| formula | space group | theory | result |
|---|---|---|---|
| hexagonal MoPt5 | P-62m, hexagonal | PET-OMAD-S (machine-learned potential) | formation energy -0.22 eV/atom |
| La2MnTiS6 | P21/c | DFT (r2SCAN) | energy above hull 0.0 meV/atom; cohesive energy 5.30 eV/atom; density 4.42 g/cm³ |